According to r2SCAN meta-GGA, Li3B7O12 in P-1 has a DOS effective mass md* of the conduction band of 0.74 m₀, an effective density of states in the conduction band at 300 K of 1.6e+19 cm^-3, a ΔE to next CB of 1.03 eV, a mh* of 7.5 m₀, a mdh* of 8.1 m₀ and an effective density of states in the valence band at 300 K of 5.7e+20 cm^-3.
At the r2SCAN meta-GGA level, CsNbO3 in P21/c shows a DOS effective mass md* of the conduction band of 6.2 m₀, an effective density of states in the conduction band at 300 K of 3.8e+20 cm^-3, a ΔE to next CB of 0.00 eV, a mh* of 6.9 m₀, a mdh* of 8.0 m₀ and an effective density of states in the valence band at 300 K of 5.7e+20 cm^-3.
According to r2SCAN meta-GGA, α-copper(II) orthovanadate has a DOS effective mass md* of the conduction band of 9.9 m₀, an effective density of states in the conduction band at 300 K of 7.8e+20 cm^-3, an E(next same-spin CB) − E(lowest CB) of 0.01 eV, a mh* of 6.7 m₀, a mdh* of 7.9 m₀ and an effective density of states in the valence band at 300 K of 5.6e+20 cm^-3.
At the r2SCAN+rVV10 level, triclinic C8H6F3IO6S in No. 2 shows a DOS effective mass md* of the conduction band of 4.2 m₀, an effective density of states in the conduction band at 300 K of 2.1e+20 cm^-3, a ΔE to next CB of 0.05 eV, a mh* of 8.4 m₀, a mdh* of 7.1 m₀ and an effective density of states in the valence band at 300 K of 4.7e+20 cm^-3.
At the r2SCAN meta-GGA level, orthorhombic V2Pt3S8 in No. 55 shows a DOS effective mass md* of the conduction band of 1.5 m₀, an effective density of states in the conduction band at 300 K of 4.8e+19 cm^-3, a ΔE to next CB of 0.00 eV, a mh* of 1.3 m₀, a mdh* of 1.9 m₀ and an effective density of states in the valence band at 300 K of 6.4e+19 cm^-3.
According to r2SCAN+rVV10, triclinic C12H18N4O6U in No. 2 has a DOS effective mass md* of the conduction band of 34 m₀, an effective density of states in the conduction band at 300 K of 4.9e+21 cm^-3, a ΔE to next CB of 0.04 eV, a mh* of 14 m₀, a mdh* of 12 m₀ and an effective density of states in the valence band at 300 K of 1e+21 cm^-3.
At the r2SCAN+U level, SrFe(SeO4)2 in P-1 shows a DOS effective mass md* of the conduction band of 0.31 m₀, an effective density of states in the conduction band at 300 K of 4.4e+18 cm^-3, an E(next same-spin CB) − E(lowest CB) of 1.31 eV, a ΔE from CBM to opposite-spin CBM of 0.15 eV, a mh* of 20 m₀ and a mdh* of 13 m₀.
According to r2SCAN+rVV10, triclinic C8H6N6O5 in No. 2 has a DOS effective mass md* of the conduction band of 4.6 m₀, an effective density of states in the conduction band at 300 K of 2.5e+20 cm^-3, a ΔE to next CB of 0.13 eV, a mh* of 7.9 m₀, a mdh* of 6.0 m₀ and an effective density of states in the valence band at 300 K of 3.7e+20 cm^-3.